- tetragonal Al$_{3}$Pd$_{4}$La$_{2}$Ge in #115: r²SCAN V/N 20 A^3/atom
- tetragonal Pt$_{9}$Mn$_{2}$Mg in #123: r²SCAN Drude plasma energy ħΩ_p 4.34 eV, rms electron group velocity at E$_{F}$ 3.76 ×10⁵ m/s, product of electrical resistivity ρ and carrier mean free path λ 11.2 ×10⁻¹⁶ Ω m², minimum plasma frequency 3.77 eV, plasma frequency along the direction where it is highest 4.60 eV, ρλ along the most favorable axis 9.96 ×10⁻¹⁶ Ω m²
- tetragonal NiMgP in #129: GGA-PBEsol elastic stiffness coefficient c$_{33}$ 200.5 GPa, elastic stiffness coefficient c$_{44}$ 62.52 GPa, ν (Hill average) 0.281, longitudinal wave velocity of the polycrystalline aggregate 6.512 km/s, transverse sound velocity v$_{t}$ of the polycrystalline aggregate 3.594 km/s, Debye temperature from elastic wave velocities 496.1 K
- monoclinic Cr$_{2}$Ni$_{2}$Se$_{5}$ in #11: r2SCAN+rVV10 V/N 18 A^3/atom